r2SCAN run on BiMgO₃ in P2₁/c, monoclinic finished: field gradient Vzz (Mg) = -1.78 ×10²¹ V/m², field gradient's asymmetry (Mg) = 0.77, quadrupole coupling size (Mg) = 8.58 MHz, highest NQR line (Mg) = 2.36 MHz
r2SCAN run on EuGeSbO₆ in P312, trigonal finished: magnetic moment = 0.7 μB per atom
r²SCAN+rVV10 run on C12H10Br2Se2 in P21 finished: distance to the next valence band = 0.00 eV
r2SCAN run on CuAgZn in Imm2, orthorhombic finished: unscreened plasma energy of free electrons = 8.94 eV, least unscreened plasma energy over polarisations = 8.10 eV, lowest plasmon = 10.20 eV, plasmonic quality −ε1/ε2 at 633 nm = 6.0, sunlight absorbed by an opaque piece = 14 %, daylight through a 10 nm film = 53 %
r2SCAN run on Pb₄TiO₆ in Cc, monoclinic finished: elastic constant (C44) = 14.0 GPa, elastic constant (C55) = 19.8 GPa, elastic constant (C66) = 10.3 GPa, elastic constant (C15) = -4.8 GPa, elastic constant (C25) = -1.4 GPa, elastic constant (C35) = -1.7 GPa
HSE06 run on Li₂FeO₃ in C2, monoclinic finished: calculated least direct gap = 2.20 eV
r²SCAN+rVV10 run on chromium thiophosphate in P1̄, triclinic finished: mean on site force constant (Cr) = 183 N/m, mean on site force constant (P) = 377 N/m, mean on site force constant (S) = 165 N/m
r²SCAN+rVV10 run on C₁₄H₁₀Cl₂Cu₂N₄ in P2₁/c, monoclinic finished: electron mass (at 6° from the normal to the ab plane) = 0.94 m_e, electron mass (at 6° from a) = 3.1 m_e, electron mass (along b) = 11 m_e